- As1 Ga3 In3 N1 P4 in P1, no. 1: DFT (PBEsol) unit cell volume 253.9 Å³, number of atoms in the cell 12
- Y2AlNbO7 in Cm: r2SCAN meta-GGA conventional cell volume 321.9 Å³, number of atoms in the cell 22
- Cu3 Ga1 Ni3 Ta1 in Pmmm, no. 47: DFT (PBEsol) volume of the conventional unit cell 96.05 Å³, number of atoms in the cell 8, volume per atom 12.01 Å³
- CaAl2 in I41/amd: SevenNet-0 (machine-learned potential) cell volume V (Z = 4) 257.9 Å³, volume per atom 21.49 Å³
- Al1 B1 Ga2 P4 in R3m, no. 160: PET-MAD-S 1.6 (machine-learned potential) volume of the unit cell (hexagonal axes) 433.5 Å³, number of formula units Z 3, volume per atom 18.06 Å³
- Ga4AsPSb2 in I-4: SCAN+rVV10 conventional cell volume 393.3 Å³, number of atoms in the cell 16
- Se2 Ti1 in R3m, no. 160: HSE06+D3(BJ) conventional cell volume (hexagonal axes, 9 atoms) 185.2 Å³
- LaOs2Si2 in I4/mmm: MACE-MPA-0 (machine-learned potential) cell volume (Z = 2) 181.9 Å³, volume per atom 18.19 Å³
- Ca4 I5 P1 in C2/m, no. 12: HSE06 hybrid DFT cell volume V (20 atoms) 730.8 Å³, volume per atom 36.54 Å³
- Lu1 Ni1 in Pnma, no. 62: AM05 cell volume V 144.1 Å³, number of formula units Z 4
- Hg2ZnS3 in P3m1: SevenNet-0 (machine-learned potential) unit-cell volume 148.1 Å³, number of atoms in the cell 6
- C1 N1 Nb1 Ta1 in P63mc, no. 186: MACE-MPA-0 (machine-learned potential) unit cell volume 87.89 Å³, number of formula units Z 2, volume per atom 10.99 Å³
- W2SSe3 in C2/m: r2SCAN+D3(BJ) conventional cell volume 477.7 Å³, number of formula units Z 4, volume per atom 19.90 Å³
- ScHf2TiGe2 in P-4m2: r2SCAN meta-GGA volume of the conventional unit cell (6 atoms) 112.0 Å³
- spinel Ni2CoO4 in Fd-3m, no. 227: r2SCAN+U volume of the conventional unit cell (56 atoms) 549.4 Å³
- Li4ZrO4 in Cmcm: MACE-MPA-0 (machine-learned potential) volume of the conventional unit cell 402.8 Å³, number of atoms in the cell 36